Simulation summary

Ba2YAg5Se6 in C2/m | r2SCAN+rVV10 | ΔE_f: -1.18 eV atom⁻¹
ordered Zr0.5Ti0.5N in P4/mmm | r2SCAN meta-GGA | ΔE_f: -1.86 eV atom⁻¹
Ta3ZrN4 in P-6m2 | r2SCAN meta-GGA | ΔE_f: -1.37 eV atom⁻¹
TiV3O7 in P1, chemically disordered alloy | r2SCAN+U | ΔE_f: -2.71 eV atom⁻¹
half-Heusler HfCoSb | AM05 | ΔE_f: -0.74 eV atom⁻¹
Pb0.5Sc0.5S in Fm-3m, chemically disordered alloy | r2SCAN+rVV10 (remark: The cell didn't keep the structure that is given, since its atoms moved up to 1.8 Å from their sites and it was strained by 10%, so its values are those of a distorted form) | ΔE_f: -1.36 eV atom⁻¹
Sr2MnPd3Ge4 in P-4m2 | r2SCAN meta-GGA | ΔE_f: -0.64 eV atom⁻¹
ordered HfV2As0.5P0.5 in Amm2, 1 + 1 superlattice | PET-MAD-S 1.6 (machine-learned potential) | ΔE_f: -0.70 eV atom⁻¹
Nd2NiSb4 in P-4m2 | r2SCAN meta-GGA | ΔE_f: -0.90 eV atom⁻¹
Ba3Ga3N5 in P-1 | r2SCAN meta-GGA | ΔE_f: -0.68 eV atom⁻¹
ScZr3N in Pm-3m | r2SCAN meta-GGA | ΔE_f: -0.77 eV atom⁻¹
C10H10Cl4I2N2O2U in C2/m | r2SCAN+rVV10 | ΔE_f: -0.54 eV atom⁻¹